We ran r²SCAN on cubic ZnAuLa2 (space group Fm-3m) and found that its orbital-resolved DOS at E_F for La 5d (eV⁻¹ per La atom) is 0.97, its orbital-resolved DOS at E_F for La 4f (eV⁻¹ per La atom) is 0.12, its orbital-resolved DOS at E_F for Au 5d (eV⁻¹ per Au atom) is 0.11 and its orbital-resolved DOS at E_F for Zn 3d (eV⁻¹ per Zn atom) is 0.009. When tetragonal AgSc2Si2 (space group P4/mbm) is calculated with r²SCAN, the orbital-resolved DOS at E_F for Sc 3d (eV⁻¹ per Sc atom) is 0.82, the orbital-resolved DOS at E_F for Ag 4d (eV⁻¹ per Ag atom) is 0.093 and the orbital-resolved DOS at E_F for Si 3p (eV⁻¹ per Si atom) is 0.22. When rhombohedral Ga4CuPt2Ba (space group R-3m) is calculated with r²SCAN, the orbital-resolved DOS at E_F for Ba 5d (eV⁻¹ per Ba atom) is 0.60, the orbital-resolved DOS at E_F for Pt 5d (eV⁻¹ per Pt atom) is 0.25, the orbital-resolved DOS at E_F for Cu 3d (eV⁻¹ per Cu atom) is 0.13, the orbital-resolved DOS at E_F for Ga 4s (eV⁻¹ per Ga atom) is 0.047 and the orbital-resolved DOS at E_F for Ga 4p (eV⁻¹ per Ga atom) is 0.38. When Zr9TiIn2 (space group P4/mmm) is calculated with r²SCAN, the orbital-resolved DOS at E_F for Zr 4d (eV⁻¹ per Zr atom) is 0.86, the orbital-resolved DOS at E_F for Ti 3d (eV⁻¹ per Ti atom) is 1.05, the orbital-resolved DOS at E_F for In 5s (eV⁻¹ per In atom) is 0.030 and the orbital-resolved DOS at E_F for In 5p (eV⁻¹ per In atom) is 0.30. We ran r²SCAN on monoclinic MnSi (space group P21/c) and found that its orbital-resolved DOS at E_F for Mn 3d (eV⁻¹ per Mn atom) is 0.73 and its orbital-resolved DOS at E_F for Si 3p (eV⁻¹ per Si atom) is 0.10. We ran r²SCAN on cubic SnCuRhMn (space group F-43m) and found that its orbital-resolved DOS at E_F for Mn 3d (eV⁻¹ per Mn atom) is 0.39, its orbital-resolved DOS at E_F for Rh 4d (eV⁻¹ per Rh atom) is 0.51, its orbital-resolved DOS at E_F for Cu 3d (eV⁻¹ per Cu atom) is 0.12, its orbital-resolved DOS at E_F for Sn 5s (eV⁻¹ per Sn atom) is 0.053 and its orbital-resolved DOS at E_F for Sn 5p (eV⁻¹ per Sn atom) is 0.43. We ran r²SCAN on TiPdCu4 (space group F-43m) and found that its orbital-resolved DOS at E_F for Ti 3d (eV⁻¹ per Ti atom) is 0.63, its orbital-resolved DOS at E_F for Pd 4d (eV⁻¹ per Pd atom) is 0.092 and its orbital-resolved DOS at E_F for Cu 3d (eV⁻¹ per Cu atom) is 0.12. When V2GaSn2 (space group Cmce) is calculated with r²SCAN, the orbital-resolved DOS at E_F for V 3d (eV⁻¹ per V atom) is 0.57, the orbital-resolved DOS at E_F for Ga 4s (eV⁻¹ per Ga atom) is 0.019, the orbital-resolved DOS at E_F for Ga 4p (eV⁻¹ per Ga atom) is 0.047, the orbital-resolved DOS at E_F for Sn 5s (eV⁻¹ per Sn atom) is 0.019 and the orbital-resolved DOS at E_F for Sn 5p (eV⁻¹ per Sn atom) is 0.11.